Calculated properties

sodium scandium copper phosphide (NaScCu2P2) (#164) by DFT-HSE06 -> calculated energy band gap 0.00 eV